Calculated properties

With r²SCAN+rVV10, we obtain for a (100)-oriented Tl2LaCl5 surface (Pnma, #62) a surface energy of 0.28 J/m².